First-principles data

r2SCAN+rVV10 run on tetragonal U2CoBiSb3 [P-4m2, no. 115] finished: formation enthalpy = -0.4 eV/atom
r2SCAN+rVV10 run on rhombohedral TlSBr7 [R3m, no. 160] finished: density ρ = 2.96 g cm⁻³, atomization energy per atom = 1.95 eV/atom